Crystal	Symmetry	Functional	Result
orthorhombic MnGe3S2Se2	Imm2, no. 44	MACE-MPA-0 (machine-learned potential)	cell volume V (16 atoms) 332.3 Å³; volume per atom 20.77 Å³
orthorhombic cesium bismuth zinc telluride CsBiZnTe3	Cmcm, no. 63	r2SCAN+rVV10	unit cell volume (Z = 4) 871.9 Å³; volume per atom 36.33 Å³
LuPt2Si2	I4/mmm	HSEsol	cell volume V (10 atoms) 164.2 Å³
tetragonal copper oxide CuO	P42/mmc, no. 131	DFT (PBEsol)	unit-cell volume (4 atoms) 42.83 Å³